First-principles data

[r2SCAN+rVV10] triclinic cesium potassium oxide (CsK2O) in #2: calculated band gap = 0.00 eV
[r2SCAN+rVV10 with HSE06 band edges] rock-salt KF(100)/cubic SrO(100) junction: valence offset (film less substrate) = -3.92 eV, conduction offset (film less substrate) = -0.298 eV
[r2SCAN] rhodplumsite (Rh3Pb2S2), (0001) biaxial strain, ε = -0.8%: density of states within about 0.2 eV of the Fermi level = 0.500 states/eV per atom, energy relative to the unstrained cell = 1.301 meV/atom, mean in-plane stress, positive in tension = -1.570 GPa
[r2SCAN] tetragonal Fe4Ni15Pt intermetallic in #123: plasma frequency = 5.56 eV, rms Fermi velocity = 4.39 ×10⁵ m/s, resistivity times mean free path = 9.98 ×10⁻¹⁶ Ω m², lowest plasma frequency = 5.27 eV, highest plasma frequency = 5.70 eV, resistivity times mean free path along best axis = 8.99 ×10⁻¹⁶ Ω m²
[r2SCAN+rVV10] cubic ScNiSb(110) on top of orthorhombic GeS(100), fit 2: work of separation = 1.04 J/m², shortest distance across = 2.32 Å, interface dipole = -0.0983 eV
[r2SCAN+rVV10] triclinic C17H17ClO4 in #2: formation energy = -0.24 eV/atom
[r2SCAN+rVV10] CsCl-type LiTl(100) on top of tetragonal Ba3SiO5(001) (remark: this method failed a lab check: work of separation): work of separation = 0.720 J/m²
[r2SCAN] rhombohedral magnesium aluminum titanium oxide (MgAl2TiO6) in #146 (remark: signs depend on the cell's orientation): Pockels coefficient (r33) = -3.61 pm/V, Pockels coefficient (r11) = -2.56 pm/V, Pockels coefficient (r22) = 1.10 pm/V, Pockels coefficient (r13) = 0.55 pm/V, Pockels coefficient (r51) = -0.48 pm/V, Pockels coefficient (r41) = -0.32 pm/V